DFT results

crystal & symmetry & case & functional & remark & result \\
\hline
trigonal NaGaW$_{2}$O$_{8}$ & No. 164 & - & DFT (r2SCAN) & doubtful & harmonic mean of the directional hole effective masses 2.736 m_e \\
monoclinic C$_{5}$H$_{12}$N$_{2}$S & No. 14 & pressurized to 0.5 GPa & MS0 & - & harmonic mean of the directional hole effective masses 3.326 m_e \\
monoclinic BaSr$_{2}$TeSe$_{2}$ & No. 9 & - & mBJ & - & harmonic mean of the directional hole effective masses 0.555 m_e \\
Sn4TeS7 & P3m1 & +3% biaxial strain in the (0001) plane, other dimensions held & HSE06+D3(BJ) & doubtful & harmonic mean of the directional hole effective masses 0.578 m_e \\
trigonal SrCa$_{2}$N$_{2}$ & No. 164 & - & HLE17 & - & harmonic mean of the directional hole effective masses 1.775 m_e \\
tetragonal CdZn$_{4}$STe$_{4}$ & No. 82 & - & LDA+U & - & harmonic mean of the directional hole effective masses 0.245 m_e \\
CdHgZn2Te4 & Pm & -1.2% biaxial strain in the (001) plane & GLLB-SC & - & harmonic mean of the directional hole effective masses 0.167 m_e \\
tetragonal Ag$_{2}$ZnSiTe$_{4}$ & No. 121 & - & r2SCAN+D4+SOC & - & harmonic mean of the directional hole effective masses 0.120 m_e \\
monoclinic MgCd$_{2}$BeTe$_{4}$ & No. 6 & - & HLE17 & - & harmonic mean of the directional hole effective masses 0.435 m_e \\
trigonal Zr$_{3}$Pt$_{2}$NiGe$_{3}$ & No. 156 & - & DFT-PBEsol & - & harmonic mean of the directional hole effective masses 0.643 m_e; Voigt–Reuss–Hill shear modulus 68.96 GPa; E$_{Hill}$ 180.2 GPa; c$_{11}$ 249.1 GPa; c$_{12}$ 111.6 GPa \\
rhombohedral MgPSe$_{3}$ & No. 148 & - & DFT (LDA) & - & harmonic mean of the directional hole effective masses 0.801 m_e \\
rhombohedral BeMg$_{3}$S$_{2}$Se$_{2}$ & No. 160 & -2.25% biaxial strain in (10$\bar{1}$0), no Poisson relaxation & rSCAN & - & harmonic mean of the directional hole effective masses 0.631 m_e \\